Simulation summary

Q: What does r2SCAN meta-GGA give for tetragonal SnRu2Ca2Si (P4mm, #99)?
A: The Ru 4d PDOS per atom integrated over occupied states is 7.7, the occupied Ru 4d band centre relative to EF is -2.00 eV, the Sn 5s PDOS per atom integrated over occupied states is 1.5, the occupied Sn 5s band centre relative to EF is -7.72 eV, the Sn 5p PDOS per atom integrated over occupied states is 3.2 and the occupied Sn 5p band centre relative to EF is -2.61 eV.

Task: estimate the r2SCAN meta-GGA result for cubic Ta4Ba3O12 (Im-3m, #229).
Answer: Ba 5p PDOS per atom integrated over occupied states 5.9, occupied Ba 5p band centre relative to EF -13.77 eV, Ta 5d PDOS per atom integrated over occupied states 2.5, occupied Ta 5d band centre relative to EF -6.14 eV, O 2p PDOS per atom integrated over occupied states 5.0 and occupied O 2p band centre relative to EF -5.80 eV

Task: estimate the r2SCAN meta-GGA result for ThTeO5 (C2/c).
Answer: Te 5p PDOS per atom integrated over occupied states 1.2, barycentre of the filled part of the Te 5p band referenced to the valence band edge Ev -5.39 eV, O 2p PDOS per atom integrated over occupied states 4.9 and barycentre of the filled part of the O 2p band referenced to the valence band edge Ev -2.27 eV

Q: What does r2SCAN meta-GGA give for tetragonal InCuMg2 (I4/mmm, #139)?
A: The Cu 3d PDOS per atom integrated over occupied states is 9.8, the occupied Cu 3d band centre relative to EF is -3.04 eV, the In 5s PDOS per atom integrated over occupied states is 1.6, the occupied In 5s band centre relative to EF is -5.93 eV, the In 5p PDOS per atom integrated over occupied states is 3.4 and the occupied In 5p band centre relative to EF is -2.87 eV.